Simulation summary

Crystal & Symmetry & Method & Remark & Total magnetic moment [μB per formula unit] \\
\hline
TiFe2BeP & P4/nmm & r2SCAN+rVV10 & the magnetic order is undecided & 0.00 \\
Li2VF6 & C2/m, monoclinic & r2SCAN+rVV10 & the magnetic order is undecided & 1.00 \\
Mn2VSi & F-43m, cubic & DFT (LDA) & another spin order may be lower & 1.02 \\
MnFePt2Ni4 & Pmm2, orthorhombic & r2SCAN-L & another spin order may be lower & 10.19 \\
AgYS2 & Fd-3m, cubic & DFT (r2SCAN) & - & 0.00 \\
NpCu2Si2 & I4/mmm & DFT (r2SCAN) & the magnetic order is undecided & 0.00 \\
SrClF & R-3m, rhombohedral & HSE06+D3 & - & 0.00 \\
CrFe3Si4 & P21 & DFT (r2SCAN) & the magnetic order is undecided & 4.73 \\
CrTaSe2Te2 & P-6m2, hexagonal & DFT (r2SCAN) & not the ground state & 2.10 \\
PbRuO3 & Pm-3m, cubic & DFT (PBE) & another spin order may be lower & 1.83 \\
Fe3Ge4Sb3 & Im-3m & DFT (r2SCAN) & - & 0.00 \\
SbBr4 & Cmmm & r2SCAN+rVV10 & - & 0.00 \\
Li2Po & Fm-3m, cubic & r2SCAN+rVV10 & - & 0.00 \\
LaAlSiS5 & P31, trigonal & r2SCAN+rVV10 & - & 0.00 \\
Rb2LiLuF6 & Fm-3m, cubic & DFT (r2SCAN) & - & 0.00 \\
BaVTe3 & Cmc21 & r2SCAN+rVV10 & - & 1.05 \\